Crystal; Symmetry; Theory; Result
In6P4AsSb; P3m1; r2SCAN meta-GGA; conventional cell volume (12 atoms) 332.2 Å³
AlB6N7; Fmm2; r2SCAN+D3(BJ); conventional cell volume (56 atoms) 524.8 Å³
CrFeBi2O6; P21; r2SCAN+U; "conventional cell volume 241.6 Å³; number of atoms in the cell 20; volume per atom 12.08 Å³"
PdPtSTe; R3m; rev-vdW-DF2; conventional cell volume (hexagonal axes, Z = 3) 240.8 Å³
Sc2Co5AlB2; P4/mbm; r2SCAN meta-GGA; conventional cell volume (20 atoms) 221.4 Å³
PbGeAs2; P3m1; PBE+D3(BJ); conventional cell volume (Z = 1) 119.1 Å³
ThCr2Si2-type Co2LaSi2; -; PET-OMAD-S (machine-learned potential); conventional cell volume (10 atoms) 155.3 Å³
Ag3Au; I4/mmm; r2SCAN+D3(BJ)-ATM; conventional cell volume (Z = 2) 136.9 Å³